Simulation summary

| compound | symmetry | functional | unit cell volume [Å³] | number of atoms in the cell | volume per atom [Å³] |
|---|---|---|---|---|---|
| Ag5Al3 | P-1 | r2SCAN | 131.7 | 8 | 16.46 |
| Zr2SnS6 | C2/m | HSE06+D3(BJ) | 389.7 | 18 | 21.65 |